DFT results

Task: estimate the r2SCAN+rVV10 result for Bi3K2RbS6 (P-3m1).
Answer: unit cell volume 327.7 Å³ and number of formula units Z 1

Task: estimate the DFT-r2SCAN result for Be2Th2I (P63/mmc).
Answer: volume of the unit cell 238.8 Å³ and number of formula units Z 2

Q: What does PW91 give for KAgBr2 (P-3m1)?
A: The unit cell volume is 122.1 Å³ and the number of formula units Z is 1.

Task: estimate the DFT-HSE06 result for Ti3In (Cmcm).
Answer: unit cell volume (Z = 4) 285.4 Å³

Q: What does DFT-PBEsol give for inverse perovskite PbBa3O (Pm-3m)?
A: The unit cell volume is 161.9 Å³, the number of formula units Z is 1 and the volume per atom is 32.37 Å³.

Q: What does r2SCAN+rVV10 give for Sr6AsN2Cl3 (C2/m)?
A: The unit-cell volume is 607.9 Å³ and the number of formula units Z is 2.

Task: estimate the r2SCAN+rVV10 result for Pt3ScK (P4mm).
Answer: volume of the conventional unit cell (Z = 8) 992.4 Å³

Task: estimate the DFT-r2SCAN result for VLiO2 (Cm).
Answer: unit cell volume 213.8 Å³ and number of formula units Z 6